Computed values

K2Ag2ThS4 [#12] | r2SCAN+rVV10 | electrons per atom (filled shells, K 3p) 6.0 | band centre from the valence band top (filled shells, K 3p) -13.70 eV | electrons per atom (filled shells, Ag 4d) 9.8 | band centre from the valence band top (filled shells, Ag 4d) -3.72 eV | electrons per atom (filled shells, Th 6d) 2.3 | electrons per atom (filled shells, Th 5f) 0.7
Zr3NiCuAuAl3 [#174] | DFT (r2SCAN) | electrons per atom (filled shells, Au 5d) 9.4 | band centre from the Fermi level (filled shells, Au 5d) -5.77 eV | electrons per atom (filled shells, Al 3p) 2.5 | band centre from the Fermi level (filled shells, Al 3p) -3.09 eV
SrAg2SnSi [I4mm] | DFT (r2SCAN) | electrons per atom (filled shells, Ag 4d) 9.8 | band centre from the Fermi level (filled shells, Ag 4d) -5.11 eV | electrons per atom (filled shells, Sn 5s) 1.6 | band centre from the Fermi level (filled shells, Sn 5s) -7.52 eV | electrons per atom (filled shells, Sn 5p) 3.4 | band centre from the Fermi level (filled shells, Sn 5p) -2.48 eV
Sc3Co2Pt [#123] | DFT (r2SCAN) | electrons per atom (filled shells, Sc 3d) 1.9 | band centre from the Fermi level (filled shells, Sc 3d) -2.06 eV | electrons per atom (filled shells, Co 3d) 7.9 | band centre from the Fermi level (filled shells, Co 3d) -1.83 eV | electrons per atom (filled shells, Pt 5d) 9.0 | band centre from the Fermi level (filled shells, Pt 5d) -3.84 eV
benitoite-type TlGe3TaO9 | DFT (r2SCAN) | electrons per atom (filled shells, Ge 4p) 0.9 | band centre from the valence band top (filled shells, Ge 4p) -4.18 eV | electrons per atom (filled shells, Ta 5d) 2.3 | band centre from the valence band top (filled shells, Ta 5d) -3.65 eV | electrons per atom (filled shells, O 2p) 5.0 | band centre from the valence band top (filled shells, O 2p) -2.35 eV
Ba2Co(PO4)2 [P21/c] | r2SCAN+U | electrons per atom (filled shells, Ba 5p) 5.9 | band centre from the valence band top (filled shells, Ba 5p) -10.83 eV | electrons per atom (filled shells, Co 3d) 7.2 | band centre from the valence band top (filled shells, Co 3d) -2.25 eV | electrons per atom (filled shells, P 3p) 1.1 | band centre from the valence band top (filled shells, P 3p) -5.23 eV
Bi4V2O11 [C2] | DFT (r2SCAN) | electrons per atom (filled shells, Bi 6s) 1.8 | band centre from the valence band top (filled shells, Bi 6s) -8.02 eV | electrons per atom (filled shells, Bi 6p) 1.3 | band centre from the valence band top (filled shells, Bi 6p) -3.47 eV | electrons per atom (filled shells, V 3d) 2.9 | band centre from the valence band top (filled shells, V 3d) -3.61 eV
CoNiZn2 [#65] | DFT (r2SCAN) | electrons per atom (filled shells, Co 3d) 8.0 | band centre from the Fermi level (filled shells, Co 3d) -2.13 eV | electrons per atom (filled shells, Ni 3d) 9.0 | band centre from the Fermi level (filled shells, Ni 3d) -1.61 eV | electrons per atom (filled shells, Zn 3d) 10 | band centre from the Fermi level (filled shells, Zn 3d) -7.45 eV